Calculated properties

PBEsol gives monoclinic Cs$_{3}$KAu$_{2}$AsP (space group Pm) ((001) in-plane biaxial strain of -2%) a lowest optical phonon at the zone centre (negative if imaginary) of 40.60 cm⁻¹.

LDA predicts that rhombohedral AuAgO$_{2}$ (space group R$\bar{3}$m) has a lowest optical phonon at the zone centre (negative if imaginary) of 79.26 cm⁻¹.

PBEsol predicts that orthorhombic MgO$_{2}$ (magnesium dioxide) (space group Immm) has a lowest optical phonon at the zone centre (negative if imaginary) of 214.0 cm⁻¹.

HSE12 predicts that ZrNbGe2Sb2 (space group P4mm) has a lowest optical phonon at the zone centre (negative if imaginary) of 103.5 cm⁻¹.

rigid-ion Morse (force field) predicts that orthorhombic BaSr$_{3}$Ti$_{4}$O$_{12}$ (space group Amm2) has a lowest optical phonon at the zone centre (negative if imaginary) of 114.9 cm⁻¹.

HSE06 gives monoclinic Sr$_{2}$CaAu$_{3}$Si$_{6}$ (space group C2/m) a lowest optical phonon at the zone centre (negative if imaginary) of 53.03 cm⁻¹.

HSE06 gives Ta2AlC (space group R-3m) a lowest optical phonon at the zone centre (negative if imaginary) of 117.0 cm⁻¹.

HSE06 gives tetragonal Mg$_{5}$Ni (space group P4/mmm) a lowest optical phonon at the zone centre (negative if imaginary) of 90.95 cm⁻¹.

PBEsol gives monoclinic Na$_{2}$MgZrS$_{4}$ (space group P2/m) (using the Na$_{2}$MgZrSe$_{4}$ cell parameters) a lowest optical phonon at the zone centre (negative if imaginary) of 38.87 cm⁻¹, a mean electronic relative permittivity of 5.980 and a long-wavelength refractive index (mean over directions) of 2.445.

MACE-MPA-0 (machine-learned potential) gives tetragonal Cr$_{8}$Al$_{3}$B (space group P422) (using the W$_{8}$Al$_{3}$B cell parameters) a lowest optical phonon at the zone centre (negative if imaginary) of 86.87 cm⁻¹.

PBEsol predicts that tetragonal Cu$_{2}$ZnGeSe$_{4}$ (CZGSe) (space group I$\bar{4}$) has a lowest optical phonon at the zone centre (negative if imaginary) of 60.11 cm⁻¹, a mean lattice thermal conductivity at 300 K of 7.401 W/(m K), a lattice thermal conductivity across the c axis at 300 K of 7.369 W/(m K), a lattice thermal conductivity along the c axis at 300 K of 7.463 W/(m K) and a mean lattice thermal conductivity at 300 K with a single isotope of each element of 7.509 W/(m K). As measured, Cu2ZnGeSe4 (phase not stated) has a thermal conductivity of 3.21 W/(m K) (300 K).

r2SCAN+D3(BJ)-ATM gives Sr2ZrTiO6 (space group C2/m) a lowest optical phonon at the zone centre (negative if imaginary) of 60.03 cm⁻¹, a mean electronic relative permittivity of 4.835 and a long-wavelength refractive index (mean over directions) of 2.199.

LDA predicts that NiAs-type titanium(II) selenide (under biaxial strain of +2% in the (11$\bar{2}$0) plane, other dimensions fixed) has a lowest optical phonon at the zone centre (negative if imaginary) of 167.2 cm⁻¹.

PBEsol gives tetragonal LaCoIn$_{5}$ (space group P4/mmm) a lowest optical phonon at the zone centre (negative if imaginary) of 64.25 cm⁻¹.

PET-MAD-S 1.6 (machine-learned potential) gives Sc4NbTe4 (space group C2/m) a lowest optical phonon at the zone centre (negative if imaginary) of 57.56 cm⁻¹.

HSE06 gives monoclinic Ba$_{2}$SrPbPt$_{2}$O$_{6}$ (space group Cm) ((010) in-plane biaxial strain of +1.6%) a lowest optical phonon at the zone centre (negative if imaginary) of 25.12 cm⁻¹.

PBEsol gives rhombohedral Ca$_{3}$Nb$_{2}$O$_{8}$ (space group R$\bar{3}$m) a lowest optical phonon at the zone centre (negative if imaginary) of -89.62 cm⁻¹, a mean electronic relative permittivity of 3.813, a long-wavelength refractive index (mean over directions) of 1.953 and a birefringence (extraordinary less ordinary index) of 0.034.

PBEsol predicts that hexagonal SrRh$_{3}$Sn$_{2}$ (space group P6mm) has a lowest optical phonon at the zone centre (negative if imaginary) of 38.48 cm⁻¹.

PBEsol gives RbNaS (space group P4/nmm) a lowest optical phonon at the zone centre (negative if imaginary) of 65.27 cm⁻¹, a mean lattice thermal conductivity at 300 K of 1.507 W/(m K), a lattice thermal conductivity across the c axis at 300 K of 1.627 W/(m K), a lattice thermal conductivity along the c axis at 300 K of 1.268 W/(m K) and a mean lattice thermal conductivity at 300 K with a single isotope of each element of 1.511 W/(m K).

r²SCAN predicts that orthorhombic TiRu$_{5}$ (space group Cmmm) has a lowest optical phonon at the zone centre (negative if imaginary) of 104.6 cm⁻¹.

PBEsol predicts that tetragonal CaSc$_{2}$Rh$_{3}$ (space group P4/mmm) has a lowest optical phonon at the zone centre (negative if imaginary) of 81.48 cm⁻¹.

SevenNet-0 (machine-learned potential) gives tetragonal MgYScCo$_{2}$ (space group I$\bar{4}$m2) a lowest optical phonon at the zone centre (negative if imaginary) of 102.0 cm⁻¹.

MACE-MPA-0 (machine-learned potential) predicts that Pt2Ni3In4 (space group P3m1) has a lowest optical phonon at the zone centre (negative if imaginary) of 50.18 cm⁻¹.

PBEsol predicts that trigonal B$_{6}$P$_{2}$AsSb$_{3}$ (space group P3m1) has a lowest optical phonon at the zone centre (negative if imaginary) of 65.68 cm⁻¹, a mean lattice thermal conductivity at 300 K of 115.0 W/(m K), a lattice thermal conductivity across the c axis at 300 K of 153.4 W/(m K) and a mean lattice thermal conductivity at 300 K with a single isotope of each element of 135.4 W/(m K).

r²SCAN predicts that trigonal HgCd$_{2}$Zn$_{3}$Te$_{6}$ (space group P3m1) has a lowest optical phonon at the zone centre (negative if imaginary) of 17.57 cm⁻¹.

PBEsol predicts that orthorhombic In$_{2}$AlBP$_{4}$ (space group Amm2) has a lowest optical phonon at the zone centre (negative if imaginary) of 53.01 cm⁻¹, a mean lattice thermal conductivity at 300 K of 13.65 W/(m K) and a mean lattice thermal conductivity at 300 K with a single isotope of each element of 13.71 W/(m K).

CHGNet 0.3.0 (machine-learned potential) gives orthorhombic ScFeO$_{3}$ (space group Amm2) (remark: not the ground state) a lowest optical phonon at the zone centre (negative if imaginary) of 140.8 cm⁻¹.

rigid-ion Morse (force field) gives rutile SnO2 (space group P42/mnm) (+1% biaxial strain in the (100) plane) a lowest optical phonon at the zone centre (negative if imaginary) of 170.8 cm⁻¹.

r²SCAN predicts that LiAgCl2 (space group I-42d) has a lowest optical phonon at the zone centre (negative if imaginary) of 24.22 cm⁻¹, a mean electronic relative permittivity of 2.938, a long-wavelength refractive index (mean over directions) of 1.714 and a birefringence (extraordinary less ordinary index) of -0.015.

BEEF-vdW predicts that fluorite-type PtSn$_{2}$ has a lowest optical phonon at the zone centre (negative if imaginary) of 116.8 cm⁻¹.

HSE06 predicts that SrCaCdAsSb (space group Cmc21) has a lowest optical phonon at the zone centre (negative if imaginary) of 51.43 cm⁻¹.

HSE06 predicts that CaZnGa2Al (space group I-4m2) (-1.5% biaxial strain in the (001) plane) has a lowest optical phonon at the zone centre (negative if imaginary) of 96.81 cm⁻¹.